With r²SCAN, we obtain for PbZnSeTe in Cc a Poisson's ratio (Hill average) of 0.342, a longitudinal speed of sound in a polycrystal of 2.605 km/s, a transverse speed of sound in a polycrystal of 1.277 km/s and an elastic Debye temperature of 137.1 K.
With r²SCAN, we obtain for LaB6 in Pm-3m (on the lattice of CaB6) a Poisson's ratio (Hill average) of 0.197, a longitudinal speed of sound in a polycrystal of 8.892 km/s, a transverse speed of sound in a polycrystal of 5.460 km/s and an elastic Debye temperature of 829.6 K. Experimentally, unstrained LaB6 (Pm-3m) has a Poisson's ratio of 0.2 and a Debye temperature of 404 K (298 K, from elastic constants, derived from measured elastic constants).
With GGA-PBEsol, we obtain for Nb2MoRu in Fm-3m a Poisson's ratio (Hill average) of 0.308, a longitudinal speed of sound in a polycrystal of 6.279 km/s, a transverse speed of sound in a polycrystal of 3.309 km/s and an elastic Debye temperature of 438.9 K.
With BEEF-vdW, we obtain for Hf7Te in Fm-3m a Poisson's ratio (Hill average) of 0.302, a longitudinal speed of sound in a polycrystal of 3.660 km/s, a transverse speed of sound in a polycrystal of 1.951 km/s and an elastic Debye temperature of 231.4 K.
Calculations on Pt2IrZn in Cmmm with GGA-PBEsol yield a Poisson's ratio (Hill average) of 0.313, a longitudinal speed of sound in a polycrystal of 4.743 km/s, a transverse speed of sound in a polycrystal of 2.474 km/s and an elastic Debye temperature of 339.5 K.